crystal; space group; method; linear dichroism in O K-edge XAS [Mb]; redshift of the first oxygen K-edge peak from the conduction band onset by the Bethe-Salpeter equation [eV]
monoclinic Ca₄(O₂)F₆; #12; BSE on r2SCAN; 16.26; 5.7